r2SCAN gives Cu2Pt5Pd5 in C2/m a bulk modulus B0 of 217 GPa.
PBEsol gives HfY2MgO6 in P2_1/c a bulk modulus B0 of 157 GPa.
r2SCAN predicts that Zn2AuSc in F-43m has a bulk modulus B0 of 108 GPa.
r2SCAN predicts that Zr2Mg3 in R-3m has a bulk modulus B0 of 55 GPa.